Simulation summary

ZrW2TaSe8 [#25] was studied in r²SCAN+D3(BJ), where its unit-cell volume equals 264.1 Å³ and its number of formula units Z equals 1.